When Ge1 P1 Pd2 Sr2 (space group P$\bar{6}$m2, #187) (compare: mixture) is calculated with LDA against the same mixture, the energy above the competing phase assemblage in the local-density approximation is 48 meV/atom.